DFT results

r2SCAN gives Sm2Ru3Sn5 (space group #217) an electrons per atom (filled shells, Sn 5p) of 2.5 and a band centre from the Fermi level (filled shells, Sn 5p) of -2.71 eV. r2SCAN predicts that Co6NiPt5 (space group #71) has an electrons per atom (filled shells, Co 3d) of 7.6, a band centre from the Fermi level (filled shells, Co 3d) of -2.77 eV, an electrons per atom (filled shells, Ni 3d) of 8.8, a band centre from the Fermi level (filled shells, Ni 3d) of -2.12 eV, an electrons per atom (filled shells, Pt 5d) of 9.0 and a band centre from the Fermi level (filled shells, Pt 5d) of -3.88 eV. r2SCAN gives Ti8C3Sb2N3 (space group #164) an electrons per atom (filled shells, Ti 3d) of 2.7, a band centre from the Fermi level (filled shells, Ti 3d) of -3.22 eV, an electrons per atom (filled shells, C 2p) of 3.3, a band centre from the Fermi level (filled shells, C 2p) of -3.59 eV, an electrons per atom (filled shells, Sb 5s) of 1.6 and a band centre from the Fermi level (filled shells, Sb 5s) of -10.50 eV. r2SCAN predicts that Bi2ScAlO6 (space group #14) has an electrons per atom (filled shells, Al 3p) of 0.6, a band centre from the valence band top (filled shells, Al 3p) of -4.44 eV, an electrons per atom (filled shells, O 2p) of 5.0 and a band centre from the valence band top (filled shells, O 2p) of -2.90 eV. r2SCAN gives Mg6Ga5Al (space group #71) an electrons per atom (filled shells, Ga 4s) of 1.5, a band centre from the Fermi level (filled shells, Ga 4s) of -6.05 eV, an electrons per atom (filled shells, Ga 4p) of 2.8, a band centre from the Fermi level (filled shells, Ga 4p) of -3.07 eV, an electrons per atom (filled shells, Al 3p) of 2.7 and a band centre from the Fermi level (filled shells, Al 3p) of -3.34 eV. r2SCAN gives CuAlGeS4 (space group #82) an electrons per atom (filled shells, S 3p) of 4.7 and a band centre from the valence band top (filled shells, S 3p) of -3.25 eV. r2SCAN gives Sr3ZnSn2 (space group #62) an electrons per atom (filled shells, Zn 3d) of 10, a band centre from the Fermi level (filled shells, Zn 3d) of -7.63 eV, an electrons per atom (filled shells, Sn 5s) of 1.7, a band centre from the Fermi level (filled shells, Sn 5s) of -7.05 eV, an electrons per atom (filled shells, Sn 5p) of 4.3 and a band centre from the Fermi level (filled shells, Sn 5p) of -1.51 eV. r2SCAN predicts that Sr3Cu2Si4 (space group #12) has an electrons per atom (filled shells, Cu 3d) of 9.8, a band centre from the Fermi level (filled shells, Cu 3d) of -3.25 eV, an electrons per atom (filled shells, Si 3p) of 3.5 and a band centre from the Fermi level (filled shells, Si 3p) of -2.45 eV. r2SCAN predicts that Ba3Pd4In4 (space group #217) has an electrons per atom (filled shells, In 5p) of 2.4 and a band centre from the Fermi level (filled shells, In 5p) of -1.98 eV. r2SCAN predicts that NaBa2LaF8 (space group #119) has an electrons per atom (filled shells, F 2p) of 5.7 and a band centre from the valence band top (filled shells, F 2p) of -0.80 eV. r2SCAN gives Pu5Pb4 (space group #193) an electrons per atom (filled shells, Pu 6d) of 2.2, a band centre from the Fermi level (filled shells, Pu 6d) of -2.44 eV, an electrons per atom (filled shells, Pu 5f) of 5.4, a band centre from the Fermi level (filled shells, Pu 5f) of -1.08 eV, an electrons per atom (filled shells, Pb 6s) of 1.3 and a band centre from the Fermi level (filled shells, Pb 6s) of -8.63 eV. r2SCAN gives barium aluminum tantalate (space group #166) an electrons per atom (filled shells, O 2p) of 5.1 and a band centre from the valence band top (filled shells, O 2p) of -2.26 eV. r2SCAN gives PtAgAu2Sn6 (space group #14) an electrons per atom (filled shells, Pt 5d) of 9.0, a band centre from the Fermi level (filled shells, Pt 5d) of -3.84 eV, an electrons per atom (filled shells, Ag 4d) of 9.7, a band centre from the Fermi level (filled shells, Ag 4d) of -5.46 eV, an electrons per atom (filled shells, Au 5d) of 9.6 and a band centre from the Fermi level (filled shells, Au 5d) of -5.02 eV. r2SCAN+U+rVV10 predicts that NaAgCuBr5 (space group #15) has an electrons per atom (filled shells, Ag 4d) of 9.6, a band centre from the valence band top (filled shells, Ag 4d) of -3.51 eV, an electrons per atom (filled shells, Cu 3d) of 9.5, a band centre from the valence band top (filled shells, Cu 3d) of -3.30 eV, an electrons per atom (filled shells, Br 4p) of 5.5 and a band centre from the valence band top (filled shells, Br 4p) of -2.04 eV. r2SCAN gives Cu2AgGa (space group #59) an electrons per atom (filled shells, Ga 4p) of 2.8 and a band centre from the Fermi level (filled shells, Ga 4p) of -3.68 eV. r2SCAN predicts that Ti2RhPt (space group #123) has an electrons per atom (filled shells, Ti 3d) of 2.8, a band centre from the Fermi level (filled shells, Ti 3d) of -2.21 eV, an electrons per atom (filled shells, Rh 4d) of 8.3, a band centre from the Fermi level (filled shells, Rh 4d) of -3.06 eV, an electrons per atom (filled shells, Pt 5d) of 8.9 and a band centre from the Fermi level (filled shells, Pt 5d) of -4.28 eV.